compound  space group  functional  mean net atomic charge of N from Bader analysis [e]  mean net atomic charge of H from Bader analysis [e]  mean net atomic charge of Ni from Bader analysis [e]  mean net atomic charge of C from Bader analysis [e]  mean net atomic charge of O from Bader analysis [e]  mean net atomic charge of I from Bader analysis [e]
C20H36I2N4NiO2  P-1  r2SCAN+rVV10  -1.33  0.03  0.54  0.34  -1.14  -0.43